Within r2SCAN + spin-orbit coupling, ZrFe₂Ba₃O₈ [P3̄m1, trigonal] is found to have a magnetic anisotropy constant of -0.10 MJ/m³ and a magnetic anisotropy energy of -0.072 meV per magnetic atom.
Within r²SCAN, a (100)-oriented surface of V₂CrS₄ [C2/m, monoclinic] (S-terminated, with Cr beneath) is found to have a work function of 6.79 eV.
C18H18Cl2N2O2 [P-1] (-1% biaxial strain in the (010) plane) was studied in r2SCAN+rVV10, where its mean electron mass equals 3.20 electron masses.
Within r²SCAN, Ni2CuAuN [P4/mmm] is found to have a volume of 11.2 Å³ per atom.
Within r²SCAN, VHfP [Pnma, orthorhombic] is found to have a quadrupole coupling size (V) of 3.69 MHz, a highest NQR line (V) of 0.790 MHz, a field gradient Vzz (P) of -1.32 ×10²¹ V/m² and a field gradient's asymmetry (P) of 0.93.
VYO₃ [P6₃cm, hexagonal] was studied in r2SCAN+U, where its Curie Weiss temperature equals -32 K.
Sc₄BiTe₂Se [P2/m, monoclinic] was studied in r²SCAN, where its states at the Fermi level per eV per atom of its element (Bi 6s) equals 0.005, its states at the Fermi level per eV per atom of its element (Bi 6p) equals 0.071, its states at the Fermi level per eV per atom of its element (Sc 3d) equals 1.01, its states at the Fermi level per eV per atom of its element (Te 5s) equals 0.004, its states at the Fermi level per eV per atom of its element (Te 5p) equals 0.070 and its states at the Fermi level per eV per atom of its element (Se 4p) equals 0.028.
PtLa₂As [Cmcm, orthorhombic] was studied in r2SCAN+rVV10, where its band centre from the Fermi level (filled shells, As 4s) equals -10.26 eV, its electrons per atom (filled shells, As 4p) equals 3.7 and its band centre from the Fermi level (filled shells, As 4p) equals -2.31 eV.